First-principles data

| compound | space group | functional | result |
|---|---|---|---|
| Al6 As1 P5 | #156 | PBE | unit cell volume 255.4 Å³; number of atoms in the cell 12; volume per atom 21.28 Å³ |
| Mg6 S1 Se2 Te3 | #157 | revTPSS | unit cell volume 352.8 Å³; number of formula units Z 1 |
| Ag1 O8 P3 | #12 | AM05 | unit cell volume (24 atoms) 307.9 Å³ |
| La2 Mn1 O6 Y1 | #14 | r2SCAN | unit cell volume 279.2 Å³; number of formula units Z 2; volume per atom 13.96 Å³ |